DFT results

Task: estimate the r2SCAN result for SnIn$_{3}$Cu$_{2}$ (P-4m2, #115).
Answer: total magnetic moment 0.00 μB/formula unit

Q: What does B3LYP give for PrNi5 (P6/mmm) (remark: 4f moments left out)?
A: The net moment per formula unit is 2.25 μB.

Task: estimate the r2SCAN+rVV10 result for Cr$_{2}$MgCl$_{6}$ (C2/m, #12) (remark: another spin order may be lower).
Answer: total magnetic moment 8.00 μB/formula unit

Task: estimate the AM05 result for Ag$_{4}$NiPt$_{5}$ (P4/mmm, #123) (remark: another spin order may be lower).
Answer: magnetic moment 1.15 μB/formula unit